DFT (r2SCAN) predicts that NbWCr4 (F-43m) has a slope of ln(magnetic moment) vs. ln(volume) of 5.52 and a bulk modulus of elasticity of 267 GPa. DFT (r2SCAN) gives AlV2Se4 (Fd-3m, No. 227) a slope of ln(magnetic moment) vs. ln(volume) of 0.32 and a bulk modulus of elasticity of 80.3 GPa. DFT (r2SCAN) gives TaMnCo4 (F-43m, No. 216) a slope of ln(magnetic moment) vs. ln(volume) of 0.95 and a bulk modulus of elasticity of 201 GPa. DFT (r2SCAN) predicts that MgTi3Ir4 (R-3m) has a slope of ln(magnetic moment) vs. ln(volume) of 2.80 and a bulk modulus of elasticity of 205 GPa.